Simulation summary

Compound  Symmetry  System  Method  Remark  Result
NbCaO2N  No. 26  free holes  r2SCAN+SOC  -  Seebeck coefficient at 900 K (doping 1e+18 per cm³) 750 μV/K; Seebeck coefficient at 900 K (doping 1e+19 per cm³) 551 μV/K; Seebeck coefficient at 900 K (doping 1e+20 per cm³) 354 μV/K; Seebeck coefficient at 900 K (doping 1e+21 per cm³) 162 μV/K
VLi2Br4  No. 65  -  r2SCAN+U  -  distance to the next valence band of its spin 0.00 eV
Co4BaSb2O12  No. 87  -  r2SCAN+U  -  electrons per atom (filled shells, Sb 5p) 1.0; band centre from the valence band top (filled shells, Sb 5p) -5.21 eV; electrons per atom (filled shells, O 2p) 5.0; band centre from the valence band top (filled shells, O 2p) -3.25 eV
Al2GaZn8  No. 12  -  r2SCAN  -  interband ε2 (3 eV) 11; interband ε2 (5 eV) 1.5
TaRb3Se2Po2(110)  No. 42  t_film = 8.5 Å  r2SCAN  -  surface energy 0.17 J/m2
OsHo2Ge2  No. 12  -  r2SCAN  -  superconducting temperature at other mu star without 4f moments (0.10) 1.7 K; superconducting temperature at other mu star without 4f moments (0.16) 0.56 K
Sn2MnHf5  No. 140  -  r2SCAN  -  states at Fermi level with spin-orbit coupling 0.59 per eV per atom
MgTiZn2  P4/mmm  -  r2SCAN  -  magnetisation 0.18 T; spin polarisation at Fermi level 3 %
CsCuSe  Cmcm  -  PBEsol  -  lowest optical phonon at the zone centre (negative if imaginary) 22.14 cm⁻¹; mean electronic relative permittivity 4.585; long-wavelength refractive index (mean over directions) 2.141
Re5Tb12C15  No. 189  -  r2SCAN  -  states at the Fermi level 0.26 per eV per atom
SnCa6S8  No. 225  -  r2SCAN  -  energy of formation -2.08 eV/atom
SnHfRh2  No. 139  -  r2SCAN  -  mean Bader charge (Rh) -0.98 e; mean Bader charge (Hf) 1.69 e; mean Bader charge (Sn) 0.28 e
Mn4NbSc3  No. 47  -  PBEsol  -  volume 15.2 Å³/atom
Sc6WO12  R-3  (10-11) surface, ending in 2 O over Sc, from the bulk band edges  HSE06  -  surface ionization energy 7.93 eV
cubic TaN(100)/orthorhombic YF3(010), lattice match 2  -  -  r2SCAN+rVV10  this method failed a lab check: work of separation  work of separation 1.01 J/m²
CdMg4Te5  No. 82  -  r2SCAN+rVV10  -  bulk modulus 39 GPa
Rb2S3  Cmc21  -  r2SCAN+rVV10  -  hole mass (along c) 3.1 m_e; hole mass (along a) 4.0 m_e; hole mass (along b) 11 m_e
AlPd2Mg3La2  No. 8  -  r2SCAN  -  shear modulus 29.3 GPa; Young's modulus 75.7 GPa; Poisson ratio 0.29; density 5.35 g/cm³; hydrostatic bulk modulus 61.2 GPa; universal anisotropy index 0.81
BiNaKCs  No. 164  -  r2SCAN+rVV10  -  shear modulus 8.5 GPa; Young's modulus 21.0 GPa; Poisson ratio 0.23; density 3.94 g/cm³; hydrostatic bulk modulus 12.9 GPa; universal anisotropy index 0.10
CsReCl6  R-3  (11-20) surface, 4.7 Å film  LDA  -  largest spin moment on one atom 1.327 μB
Cr5AlSe8(111)  No. 216  terminated by a half layer of Cr over Cr and 4 Se  r2SCAN  -  work function 4.78 eV
YRh2P  Cmcm  -  r2SCAN  -  interband ε2 (3 eV) 12; interband ε2 (5 eV) 7.4
a-GeSeS (atomic ratio Ge:Se:S = 25:70:5)  -  -  r2SCAN+rVV10  a learned potential made the glass; this method failed its lab check; its conductivities tend to be low  Allen-Feldman thermal conductivity (600 K) 0.134 W/(m K)
YAu3Al3  P21/m  -  r2SCAN  -  resistivity times mean free path along worst axis 34.2 ×10⁻¹⁶ Ω m²
AlGa4Cu3Y2  No. 115  -  r2SCAN  -  absorption of a small sphere in water (400 to 700 nm) 17 μm²/μm³; absorption of a small sphere in water (700 to 1350 nm) 7.0 μm²/μm³
CdNaPS4  No. 82  -  r2SCAN+rVV10 shifted to the HSE06 gap  -  refractive index at long wavelengths 2.05; electronic permittivity 4.21; refractive index at 589 nm 2.12; birefringence at long wavelengths 0.096; birefringence at 589 nm 0.102; Abbe number 20
AgBi3O10P2  No. 1  H at an interstitial site (H_i), chemical potentials set by the host's decomposition products  r2SCAN with HSE06 band edges  -  formation energy with Fermi level at valence band top (charge +1) -0.81 eV; formation energy with Fermi level at valence band top (charge 0) 1.92 eV; formation energy with Fermi level at valence band top (charge -1) 4.71 eV
CuCaRbCl4  No. 11  -  r2SCAN+SOC  -  valence spin splitting 0.00 meV; valence spin splitting coefficient α 0.00 eV Å; conduction spin splitting 0.00 meV; conduction spin splitting coefficient α 0.00 eV Å
NbKCsSeS2  No. 2  -  r2SCAN+rVV10  -  energy of formation -1.39 eV/atom
Ga8Cu3Ni2  No. 65  -  r2SCAN  -  interband ε2 (3 eV) 15; interband ε2 (5 eV) 7.8
Zn2CuMn  No. 225  -  r2SCAN  -  nearest neighbours (Cu–Zn) 2.58 Å; nearest neighbours (Mn–Zn) 2.58 Å
C24H34O2S2  No. 2  -  r2SCAN+rVV10  -  electrons per atom (filled shells, S 3p) 3.8; band centre from the valence band top (filled shells, S 3p) -2.92 eV